Simulation summary

Formula	Symmetry	Theory	V/N [Å3/atom]
Si5CGe4	I-4m2, no. 119	PET-OMAD-S (machine-learned potential)	18.6